Task: estimate the r²SCAN with spin–orbit coupling result for DyIr₃B₂ (P6/mmm) (remark: The undoped crystal's own electrons and holes change the coefficient by 10 μV/K or more up to 10²¹ per cm³ at 300 K, up to 10²¹ at 600 K and up to 10²¹ at 900 K, and the second set's often at heavier doping and lower temperature too. Those values, of which some even have their sign reversed, hang on the overlap, and on giving electrons and holes the same relaxation time. r2SCAN can close a real gap. In the DFT code and without spin-orbit coupling, HSE06 gives these bands no gap).
Answer: carrier concentration n = p in the undoped material at 300 K 2.5e+21 cm⁻³, carrier concentration n = p in the undoped material at 600 K 2.7e+21 cm⁻³ and carrier concentration n = p in the undoped material at 900 K 2.8e+21 cm⁻³

Task: estimate the HSE06 with spin–orbit coupling result for ScCuSi (P-62m).
Answer: carrier concentration n = p in the undoped material at 300 K 7.5e+20 cm⁻³, carrier concentration n = p in the undoped material at 600 K 7.8e+20 cm⁻³ and carrier concentration n = p in the undoped material at 900 K 8.4e+20 cm⁻³

Q: What does r²SCAN with spin–orbit coupling give for half-Heusler HfPdSn (remark: The undoped crystal's own electrons and holes change the coefficient by 10 μV/K or more up to 10¹⁹ per cm³ at 600 K and up to 10²⁰ at 900 K, and the second set's often at heavier doping and lower temperature too. Those values, of which some even have their sign reversed, hang on the gap, and on giving electrons and holes the same relaxation time. HSE06 gives these bands a gap of 0.57 eV)?
A: The carrier concentration n = p in the undoped material at 300 K is 6.6e+15 cm⁻³, the carrier concentration n = p in the undoped material at 600 K is 1.7e+18 cm⁻³ and the carrier concentration n = p in the undoped material at 900 K is 1.4e+19 cm⁻³.

Task: estimate the r²SCAN with spin–orbit coupling result for Ba₂SnTe₂S₂ (P2₁/m) (remark: The undoped crystal's own electrons and holes change the coefficient by 10 μV/K or more up to 10¹⁸ per cm³ at 900 K, and the second set's often at heavier doping and lower temperature too. Those values hang on the gap, and on giving electrons and holes the same relaxation time. r2SCAN usually makes a gap too narrow. HSE06 gives these bands a gap of 1.30 eV).
Answer: carrier concentration n = p in the undoped material at 600 K 4.9e+15 cm⁻³ and carrier concentration n = p in the undoped material at 900 K 2e+17 cm⁻³

Q: What does r²SCAN with spin–orbit coupling give for CaY₂Te₄ (P2/m) (remark: The undoped crystal's own electrons and holes change the coefficient by 10 μV/K or more up to 10¹⁹ per cm³ at 900 K, and the second set's often at heavier doping and lower temperature too. Those values hang on the gap, and on giving electrons and holes the same relaxation time. r2SCAN usually makes a gap too narrow. HSE06 gives these bands a gap of 0.90 eV)?
A: The carrier concentration n = p in the undoped material at 300 K is 4.7e+13 cm⁻³, the carrier concentration n = p in the undoped material at 600 K is 7.1e+16 cm⁻³ and the carrier concentration n = p in the undoped material at 900 K is 1.2e+18 cm⁻³.

Task: estimate the HSE06 with spin–orbit coupling result for SrAu2GeSe4 (I222).
Answer: carrier concentration n = p in the undoped material at 600 K 6.1e+14 cm⁻³ and carrier concentration n = p in the undoped material at 900 K 4.5e+16 cm⁻³

Q: What does r²SCAN with spin–orbit coupling give for Zn₄In₂O₇ (P6₃/mmc) (remark: The undoped crystal's own electrons and holes change the coefficient by 10 μV/K or more up to 10¹⁸ per cm³ at 900 K, and the second set's often at heavier doping and lower temperature too. Those values hang on the gap, and on giving electrons and holes the same relaxation time. r2SCAN usually makes a gap too narrow)?
A: The carrier concentration n = p in the undoped material at 900 K is 1.2e+17 cm⁻³.

Task: estimate the HSE06 with spin–orbit coupling result for Zn₂TeS (P4̄m2).
Answer: carrier concentration n = p in the undoped material at 900 K 5.5e+14 cm⁻³

Q: What does HSE06 with spin–orbit coupling give for ZrS₂ (R3̄m)?
A: The carrier concentration n = p in the undoped material at 900 K is 1.2e+16 cm⁻³.

Task: estimate the r²SCAN with spin–orbit coupling result for CuTaO₃ (Pnma) (remark: The undoped crystal's own electrons and holes change the coefficient by 10 μV/K or more up to 10¹⁸ per cm³ at 600 K and up to 10²⁰ at 900 K, and the second set's often at heavier doping and lower temperature too. Those values, of which some even have their sign reversed, hang on the gap, and on giving electrons and holes the same relaxation time. r2SCAN usually makes a gap too narrow. HSE06 gives these bands a gap of 2.03 eV; The holes are so heavy that they may hop rather than move in bands, which the calculation assumes).
Answer: carrier concentration n = p in the undoped material at 600 K 1.6e+17 cm⁻³ and carrier concentration n = p in the undoped material at 900 K 5.5e+18 cm⁻³

Q: What does HSE06 with spin–orbit coupling give for laitakarite (Bi₄Se₃) (R3̄m)?
A: The carrier concentration n = p in the undoped material at 300 K is 9.4e+19 cm⁻³, the carrier concentration n = p in the undoped material at 600 K is 1.1e+20 cm⁻³ and the carrier concentration n = p in the undoped material at 900 K is 1.5e+20 cm⁻³.

Task: estimate the r²SCAN with spin–orbit coupling result for SrYCuTe₂S (Cmcm) (remark: The undoped crystal's own electrons and holes change the coefficient by 10 μV/K or more up to 10¹⁸ per cm³ at 900 K, and the second set's often at heavier doping and lower temperature too. Those values hang on the gap, and on giving electrons and holes the same relaxation time. r2SCAN usually makes a gap too narrow. HSE06 gives these bands a gap of 1.04 eV).
Answer: carrier concentration n = p in the undoped material at 600 K 3.7e+16 cm⁻³ and carrier concentration n = p in the undoped material at 900 K 7.4e+17 cm⁻³